* Tl4As3Bi (#38): DFT-PBEsol density 7.940 g/cm³, mean distance to the nearest neighbour 2.732 Å, lattice constant a 4.466 Å, lattice constant b 9.058 Å, lattice constant c 12.94 Å, mean distance from the Tl site to its 4 nearest neighbours 2.773 Å